compound; space group; functional; remark; frequency of the strongest infrared line [cm⁻¹]
NaNiB3O7; Cmme; r²SCAN+U; with a line 98% as strong at 1187 cm⁻¹; 964